Crystal & Symmetry & Theory & Remark & Result \\
\hline
tetragonal CdCoRuV & P4mm & mBEEF & - & unit cell volume 55.84 Å³; number of atoms in the cell 4; volume per atom 13.96 Å³ \\
rhombohedral Al₇Sb₅As₂ & R3m & MACE-MPA-0 (machine-learned potential) & - & unit cell volume (hexagonal axes, 42 atoms) 1173 Å³ \\
PbCl2-type thoria & - & DFT (PBEsol) & - & unit cell volume 160.8 Å³; number of formula units Z 4; volume per atom 13.40 Å³ \\
FeGaO3 & P63/mmc & DFT (PBEsol) & not the ground state & unit cell volume (Z = 2) 104.5 Å³ \\
Ba2Eu2BiAsO & I4mm & r2SCAN+rVV10 & - & unit cell volume (14 atoms) 425.7 Å³; volume per atom 30.41 Å³ \\
orthorhombic VMg₂N₃ & Cmc2₁ & r2SCAN meta-GGA & - & unit cell volume (24 atoms) 287.3 Å³ \\
rhombohedral InAlN₂ & R3m & DFT (PBEsol) & - & unit cell volume (hexagonal axes) 154.2 Å³; number of formula units Z 3; volume per atom 12.85 Å³ \\
Mg2Cu3S4Te & R3m & HSE06 hybrid DFT & - & unit cell volume (hexagonal axes) 634.3 Å³; number of formula units Z 3 \\
monoclinic Ge₅STe₄ & C2/m & r2SCAN meta-GGA & - & unit cell volume 503.4 Å³; number of formula units Z 2 \\
monoclinic C₇H₄N₄O₃Zn & P2₁/c & r2SCAN+rVV10 & - & unit cell volume 746.3 Å³; number of formula units Z 4; volume per atom 9.820 Å³ \\
Sr3MgAs6O18I2 & R3 & r2SCAN+rVV10 & - & unit cell volume (hexagonal axes) 1345 Å³; number of atoms in the cell 90; volume per atom 14.94 Å³ \\
HgTl2PbCl4 & C2/m & DFT-LDA & - & unit cell volume (Z = 2) 437.0 Å³ \\